Simulation summary

DFT-HSE06 gives an In atom occupying a Sn lattice site (In_Sn) in SrSn₂Cl₆·5H₂O (C2/c, no. 15) an E(−/+) - E_VBM of 2.22 eV and an E_CBM - E(−/+) of 2.60 eV.
DD-RSH-CAM gives F on Te's site in wurtzite BeTe (P63mc) an E(0/+) - E_VBM of 1.99 eV, an E_CBM - E(0/+) of 1.16 eV, an E(−/0) - E_VBM of 2.00 eV and an E_CBM - E(−/0) of 1.15 eV.
DD-RSH-CAM predicts that a H interstitial defect (Hᵢ) in thallium bismuth sulfide (R-3m, no. 166) has an E(0/+) - E_VBM of 0.68 eV and an E_CBM - E(0/+) of 0.00 eV.
r2SCAN with HSE06 band edges predicts that a native O interstitial (Oᵢ) in MgSO₄·H₂O (C2/c, no. 15) has an E(2−/−) - E_VBM of 4.33 eV and an E_CBM - E(2−/−) of 3.35 eV.